DFT results

[HSEsol] monoclinic KSc2InS4 in P2/m: energy of formation = -1.73 eV/atom
[PET-OMat-S (machine-learned potential)] monoclinic CoNi4 in C2/m: shear modulus (Hill average) = 97.99 GPa, Young's modulus (Hill average) = 252.4 GPa, Poisson's ratio (Hill average) = 0.288, longitudinal speed of sound in a polycrystal = 6.029 km/s, transverse speed of sound in a polycrystal = 3.289 km/s, elastic Debye temperature = 494.6 K
[r²SCAN] α-KNO3 in Pnma: density = 2.16 g/cm³, energy above competing phases = -271 meV/atom, cohesive energy = 3.89 eV/atom; vs expt.: density 2.1 g/cm³ (specific gravity), cohesive energy 1804.1 kJ/mol (298 K)
[r2SCAN+rVV10] tetragonal CsTlI4 in I4/mcm: net moment = 0.00 μB/atom
[r²SCAN] monoclinic KSeO2F in Pc: density = 3.21 g/cm³, energy above competing phases = 25 meV/atom, cohesive energy = 3.62 eV/atom
[HSEsol] Cd2SiTe4 in I-4: calculated least direct gap = 1.84 eV, density = 5.72 g/cm³, energy above competing phases = 4 meV/atom
[r²SCAN] GdAlO3 perovskite: energy of formation = -3.58 eV/atom; vs expt.: formation enthalpy -1785 kJ/mol (perovskite, 298 K)
[r2SCAN+rVV10] tetragonal K3N in P4/mmm: largest atomic moment = 0.99 μB, magnetisation = 0.00 T, size of the spin polarisation at Fermi level = 0.0 %, lead of parallel spins over the best other order = -63 meV per magnetic atom